Sr2Bi2O5 (#62)
functional: vdW-DF2
cell volume: 740.5 Å³
number of formula units Z: 4

Cu2Ta3S6 (#63)
functional: optB86b-vdW
unit cell volume (44 atoms): 760.3 Å³

Fe2PtCo2NiGa2 (#115)
functional: SevenNet-l3i5 (machine-learned potential)
volume of the unit cell: 100.4 Å³
number of atoms in the cell: 8

Ni2AgGe (#225)
functional: r²SCAN
unit cell volume (16 atoms): 206.7 Å³

Zr2Ta2O9 (#6)
functional: HSE06
unit-cell volume (Z = 2): 364.3 Å³

SrNi4Si (#62)
functional: r²SCAN
cell volume: 360.0 Å³
number of atoms in the cell: 24
volume per atom: 15.00 Å³

Sr2AuGa3Ge4 (#115)
functional: r²SCAN
conventional cell volume: 216.2 Å³
number of formula units Z: 1

ScAg4 (I4/m)
functional: r²SCAN
unit cell volume: 177.5 Å³
number of atoms in the cell: 10

B1 SiC
functional: PBEsol
cell volume V (Z = 4): 65.59 Å³
volume per atom: 8.199 Å³

Ta4Ti3 (#191)
functional: HSE06
cell volume (7 atoms): 124.4 Å³

Sr2ScAuO6 (Fm-3m)
functional: SCAN
volume of the unit cell: 516.0 Å³
number of formula units Z: 4

YBiCr2O6 (#146)
functional: PET-OMat-S (machine-learned potential)
cell volume V (hexagonal axes): 387.8 Å³
number of formula units Z: 3

Al4GeSiTe2 (I-4)
functional: r2SCAN+rVV10
unit cell volume (16 atoms): 421.8 Å³

CsLiMgTe2 (I-4m2)
functional: PBEsol
unit cell volume: 324.5 Å³
number of atoms in the cell: 10

HfTiNb4Mn2P4 (Pm)
functional: PBEsol
volume of the conventional unit cell: 171.2 Å³
number of atoms in the cell: 12

V12RuGa3 (Pmmm)
functional: r²SCAN
unit cell volume: 214.4 Å³
number of formula units Z: 1